{"compound": "lanthanum iridium gold carbide La2IrAuC", "space_group": "P4/mmm", "method": "DFT-r2SCAN", "nearest neighbours (Ir–C) [Å]": 1.93, "nearest neighbours (La–C) [Å]": 2.69, "nearest neighbours (La–Au) [Å]": 3.31}
{"compound": "AuRbSe2S", "space_group": "C2/c", "method": "r2SCAN+rVV10", "field gradient Vzz (S) [×10²¹ V/m²]": -25.3, "field gradient's asymmetry (S)": 0.46, "quadrupole coupling size (S) [MHz]": 42.5, "highest NQR line (S) [MHz]": 22.0}
{"compound": "La-Cu-Au compound La6Cu2Au", "space_group": "Immm", "method": "DFT-r2SCAN", "plasma frequency [eV]": 1.79, "rms Fermi velocity [×10⁵ m/s]": 1.88, "resistivity times mean free path [×10⁻¹⁶ Ω m²]": 32.1, "lowest plasma frequency [eV]": 1.68, "highest plasma frequency [eV]": 1.95, "resistivity times mean free path along best axis [×10⁻¹⁶ Ω m²]": 26.8}
{"compound": "GeS2", "space_group": "I-42d", "system": "As_Ge, growth conditions giving the lowest defect formation energy", "method": "r2SCAN with HSE06 band edges", "formation energy with Fermi level at valence band top (charge +1) [eV]": -0.65, "formation energy with Fermi level at valence band top (charge 0) [eV]": 1.17, "formation energy with Fermi level at valence band top (charge -1) [eV]": 3.15}
{"compound": "Cd8SeTe7", "space_group": "R3m", "method": "Stillinger-Weber (force field)", "bulk modulus [GPa]": 44}
{"compound": "rubidium silver selenide RbAgSe4", "space_group": "P212121", "system": "N_Se, Wyckoff 4a (0.14, 0.36, 0.82), at the chemical potential limit that most favors the defect", "method": "r2SCAN+rVV10 with HSE06 band edges", "formation energy with Fermi level at valence band top (charge +1) [eV]": 2.91, "formation energy with Fermi level at valence band top (charge 0) [eV]": 3.27, "formation energy with Fermi level at valence band top (charge -1) [eV]": 4.39}
{"compound": "Sr-Cu-Ga compound Sr3Cu2Ga4", "space_group": "C2/m", "method": "DFT-r2SCAN", "states at the Fermi level per eV per atom of its element (Sr 4d)": 0.33, "states at the Fermi level per eV per atom of its element (Cu 3d)": 0.097, "states at the Fermi level per eV per atom of its element (Ga 4s)": 0.032, "states at the Fermi level per eV per atom of its element (Ga 4p)": 0.55}
{"compound": "lanthanum platinum aluminum silicide LaPtAl2Si", "space_group": "I4mm", "method": "DFT-r2SCAN", "colour CIELAB (L*)": 78, "colour CIELAB (a*)": -1, "colour CIELAB (b*)": 1, "colour CIELAB (C*)": 2}
{"compound": "rubidium ruthenium oxide Rb3Ru2O6", "space_group": "R3", "method": "DFT-r2SCAN", "nearest neighbours (Ru–O) [Å]": 1.95, "nearest neighbours (Rb–O) [Å]": 2.73}
{"compound": "barium yttrium bismuth oxide Ba10YBi9O30", "space_group": "P-1", "method": "DFT-r2SCAN", "energy above hull [meV/atom]": 0.0, "cohesive energy [eV/atom]": 4.74, "density [g/cm³]": 7.73, "formation energy with spin-orbit coupling [eV/atom]": -2.043}
{"compound": "TiO2-II", "system": "V_O, growth conditions giving the lowest defect formation energy", "method": "r2SCAN with HSE06 band edges", "remark": "further charges may be stable", "formation energy with Fermi level in mid gap [eV]": -1.01}
{"compound": "Sr3TeSe2", "space_group": "Immm", "method": "r2SCAN+rVV10", "bulk modulus [GPa]": 42}
{"compound": "Ba-Mg-Sn compound BaMg3Sn2", "space_group": "C2/m", "method": "DFT-r2SCAN", "rms displacement along one axis at 0 K (Ba) [Å]": 0.043, "rms displacement along one axis at 0 K (Mg) [Å]": 0.065, "rms displacement along one axis at 0 K (Sn) [Å]": 0.042}
{"compound": "CsSbS2", "space_group": "R3m", "method": "DFT-r2SCAN", "remark": "without LO-TO splitting", "top optical phonon [cm-1]": 253}
{"compound": "I4/mcm Ni2B (101) deposited on Fm-3m BaO (100)", "method": "r2SCAN+rVV10", "remark": "this method failed a lab check: work of separation", "work of separation [J/m²]": 1.40}
{"compound": "CoAs2F12", "space_group": "P-1", "method": "r2SCAN+U+rVV10", "elastic constant (C24) [GPa]": 0.4, "elastic constant (C25) [GPa]": 1.2, "elastic constant (C26) [GPa]": 1.4, "elastic constant (C34) [GPa]": -0.5, "elastic constant (C35) [GPa]": -3.3, "elastic constant (C36) [GPa]": 3.1}
{"compound": "P-3m1 MgCl2 (0001) deposited on R-3m GeSb2Te4 (0001)", "method": "r2SCAN+rVV10", "work of separation [J/m²]": 0.175, "shortest distance across [Å]": 3.72, "interface dipole [eV]": -0.0336}
{"compound": "Sn2Ge2Se3Te", "space_group": "Pm", "system": "+4.5% uniaxial strain along [010], other dimensions held", "method": "DFT-r2SCAN", "calculated smallest direct gap [eV]": 0.849}
{"compound": "MnRuIr2", "space_group": "P4/mmm", "method": "DFT-r2SCAN", "resistivity times mean free path along worst axis [×10⁻¹⁶ Ω m²]": 17.8}
{"compound": "gold chloride AuCl3", "space_group": "P21/c", "system": "+1% biaxial strain parallel to (001), zero out-of-plane strain", "method": "HSE06+D3", "mean distance to the nearest neighbour [Å]": 2.268, "shortest distance from Au to its first shell of neighbours [Å]": 2.241, "longest distance from Au to its first shell of neighbours [Å]": 2.346}
{"compound": "NaHF2", "space_group": "R-3m", "method": "DFT-r2SCAN", "electrons per atom (filled shells, H 1s)": 0.3, "band centre from the valence band top (filled shells, H 1s) [eV]": -4.67, "electrons per atom (filled shells, F 2p)": 5.7, "band centre from the valence band top (filled shells, F 2p) [eV]": -0.89}
{"compound": "CaPr2S3", "space_group": "P-3m1", "system": "on the lattice of CaLu2S3", "method": "DFT-PBEsol", "density of states within about 0.2 eV of the Fermi level [states/eV per atom]": 2.019, "spin polarisation near the Fermi level [%]": 84.80, "largest spin moment on one atom [μB]": 1.930}
{"compound": "La2OSeF2", "space_group": "P63/m", "method": "DFT-r2SCAN", "elastic constant (C11) [GPa]": 123, "elastic constant (C12) [GPa]": 52.1, "elastic constant (C13) [GPa]": 54.2, "elastic constant (C33) [GPa]": 171, "elastic constant (C44) [GPa]": 43.0}
{"compound": "In0.25Al0.4375Ga0.3125N/In0.3125Al0.6875N on ZnO(10−10)", "method": "HSE06 + spin-orbit coupling", "calculated first layer's gap [eV]": 2.941, "calculated second layer's gap [eV]": 2.990}